Computed values

compound & space group & functional & Mn 3d electron count per atom (filled states) & manganese 3d band centre (filled states only, valence band top at zero) [eV] & O 2p electron count per atom (filled states) & oxygen 2p band centre (filled states only, valence band top at zero) [eV] \\
\hline
orthorhombic RbEuMnO$_{3}$ & Cmcm & r²SCAN+U & 5.2 & -3.27 & 5.0 & -3.12 \\